Calculations on Ca8RhSn2 (C2/m) with r2SCAN meta-GGA yield an energy above hull of 53 meV/atom, a cohesive energy of 3.08 eV/atom, a states at Fermi level of 0.47 per eV per atom, an unenhanced Sommerfeld coefficient of 12.3 mJ/(mol K²), a density of 3.25 g/cm³ and a formation energy with spin-orbit coupling of -0.479 eV/atom.